Calculated properties

Compound & Symmetry & Case & Functional & Remark & Result & expt. \\
\hline
tetragonal Li$_{2}$SrCeF$_{8}$ & I$\bar{4}$ & - & r2SCAN meta-GGA & - & hydrostatic pressure coefficient of the energy gap 36.8 meV/GPa; computed band gap volume deformation potential -2.50 eV; computed V(∂E$_{g}$^dir/∂V) -2.50 eV; bulk modulus (K) 68.0 GPa & - \\
monoclinic K$_{2}$CaMgBr$_{6}$ & P2$_{1}$/c & - & r2SCAN+rVV10 & - & average atomic basin volume of potassium from Bader analysis 21.6 Å^3; average atomic basin volume of calcium from Bader analysis 13.6 Å^3; average atomic basin volume of magnesium from Bader analysis 6.0 Å^3; average atomic basin volume of bromine from Bader analysis 40.0 Å^3 & - \\
rhombohedral Bi$_{2}$ZnZrO$_{6}$ & R3 & Pb atom occupying a Bi lattice site, Wyckoff 3a (0, 0, 0), at the chemical potential limit that most favors the defect & r2SCAN with HSE06 band edges & further charges may be stable & defect formation energy of the -1 charge state for E$_{F}$ at the valence band edge 2.01 eV & - \\
cubic Na$_{2}$Te & Fm$\bar{3}$m & - & r2SCANh & - & cell length a 7.279 Å & a = 7.31 Å (fluorite, X-ray diffraction) \\
monoclinic Sc$_{6}$O$_{5}$ & C2/m & - & r2SCAN with the coupling to phonons & - & electronic heat capacity coefficient γ$_{el}$ (r2SCAN functional) 20.55 mJ/(mol K²) & - \\
Zr2Cu3Zn4 & Fmmm & - & r2SCAN meta-GGA & - & intraband plasma frequency 3.09 eV; Fermi-surface rms average of v$_{F}$ 3.10 ×10⁵ m/s; interconnect figure of merit ρλ 17.4 ×10⁻¹⁶ Ω m²; minimum plasma energy ħω_p 2.68 eV; largest principal value of ω$_{p}$ 3.48 eV; ρλ product along the best axis 13.4 ×10⁻¹⁶ Ω m² & - \\
cubic Si$_{3}$(BO$_{3}$)$_{4}$ & F$\bar{4}$3c & (100)-oriented surface & r2SCAN+rVV10 & - & specific surface energy 0.85 J/m² & - \\
zinc-blende AgBr & - & - & r2SCAN meta-GGA & - & (e$_{31}$,f²/ε)_max 3.8 GPa & - \\
YMgGa4 & Immm & - & r2SCAN meta-GGA & - & stiffness matrix element C$_{11}$ 140 GPa; stiffness matrix element C$_{12}$ 41.4 GPa; stiffness matrix element C$_{13}$ 40.2 GPa; stiffness matrix element C$_{22}$ 117 GPa; stiffness matrix element C$_{23}$ 33.9 GPa; stiffness matrix element C$_{33}$ 152 GPa & - \\
Pd6Ag5As & Immm & - & r2SCAN meta-GGA & - & resistivity–mean free path product along the worst axis 21.7 ×10⁻¹⁶ Ω m² & - \\
tetragonal SrCo$_{2}$P$_{2}$N & I4/mmm & - & r2SCAN meta-GGA & - & imaginary part of the interband dielectric function at 0.5 eV 23; imaginary part of the interband dielectric function at 0.75 eV 31; imaginary part of the interband dielectric function at 1 eV 18; imaginary part of the interband dielectric function at 1.25 eV 12; imaginary part of the interband dielectric function at 1.5 eV 7.1; imaginary part of the interband dielectric function at 2 eV 7.4 & - \\
C18H10Br2N2O4 & P21/c & - & HSE06 hybrid DFT & - & computed smallest valence-to-conduction band separation at the same k-point 1.93 eV; computed fundamental gap including spin–orbit effects 1.92 eV & - \\